First-principles data

formula, symmetry, case, theory, result
NbMoCo, P3m1, -, PBEsol+DMFT, maximum long-time d-shell magnetic moment in the paramagnetic phase 0.484 μ_B; maximum instantaneous local moment of a d shell 1.779 μ_B; m*/m_band 1.563
NiGe (nickel germanide), "P4/nmm, tetragonal", "(001) face, 4.8 Å thin film", PBEsol+DMFT, maximum long-time d-shell magnetic moment in the paramagnetic phase 0.025 μ_B; maximum instantaneous local moment of a d shell 0.984 μ_B; m*/m_band 1.153
YRhZn4, F-43m, -, PBEsol+DMFT, maximum long-time d-shell magnetic moment in the paramagnetic phase 0.000 μ_B; maximum instantaneous local moment of a d shell 1.124 μ_B
NbAu, "P4/mmm, tetragonal", -, PBEsol+DMFT, maximum long-time d-shell magnetic moment in the paramagnetic phase 0.176 μ_B; maximum instantaneous local moment of a d shell 1.763 μ_B; m*/m_band 1.133